formula  symmetry  functional  result
Ba₃SrCu₂As₂O₂  Pm, monoclinic  HSE  cell volume 238.6 Å³; number of formula units Z 1
RbSrRhF₆  F4̄3m, cubic  LDA  cell volume V (36 atoms) 481.6 Å³